AlGa₅N₆ (space group #187)
functional: PBE+D3(BJ)
volume of the unit cell: 184.2 Å³
number of atoms in the cell: 12
volume per atom: 15.35 Å³

Br (space group Cmce)
functional: rVV10
volume of the unit cell: 246.5 Å³
number of atoms in the cell: 8
volume per atom: 30.81 Å³

In2S3 (space group Pbam)
functional: r²SCAN+D3(BJ)-ATM
volume of the unit cell: 483.2 Å³
number of formula units Z: 4
volume per atom: 24.16 Å³

RbYTlInI₆ (space group #146)
functional: LDA
volume of the unit cell (hexagonal axes): 1279 Å³
number of formula units Z: 3
volume per atom: 42.63 Å³

MgCd₆ZnS₈ (space group #111)
functional: GGA-PBEsol
volume of the unit cell: 379.8 Å³
number of formula units Z: 1

Cs₂Mn₄F₁₃ (space group #1)
functional: GGA-PBE
volume of the unit cell: 331.4 Å³
number of formula units Z: 1

C₁₂H₁₆Cl₂AuN₄O₈ (space group #2)
functional: rVV10
volume of the unit cell: 424.6 Å³
number of formula units Z: 1

Sc2SbS (space group Pnma)
functional: r²SCAN
volume of the unit cell: 353.3 Å³
number of atoms in the cell: 16

Li2SnF6 (space group P-31m)
functional: GGA-PBE
volume of the unit cell: 102.1 Å³
number of atoms in the cell: 9

Ca2LaO3 (space group P-3m1)
functional: MACE-MPA-0 (machine-learned potential)
volume of the unit cell: 92.61 Å³
number of formula units Z: 1

Cs₂CaCd₂Te₄ (space group #12)
functional: GGA-PBEsol
volume of the unit cell: 660.6 Å³
number of atoms in the cell: 18
volume per atom: 36.70 Å³

InGa₂N₃ (space group #186)
functional: GGA-PBE
volume of the unit cell: 158.0 Å³
number of formula units Z: 2

Sn2GeTe3 (space group P-3m1)
functional: r²SCAN
volume of the unit cell: 181.8 Å³
number of atoms in the cell: 6

MgCdSi₂P₄ (space group #82)
functional: GGA-PBEsol
volume of the unit cell (16 atoms): 333.3 Å³

In₃P₂As (space group #156)
functional: revPBE+D3(BJ)
volume of the unit cell: 159.4 Å³
number of formula units Z: 1
volume per atom: 26.57 Å³

HfWCSi (space group #160)
functional: SevenNet-l3i5 (machine-learned potential)
volume of the unit cell (hexagonal axes): 171.9 Å³
number of atoms in the cell: 12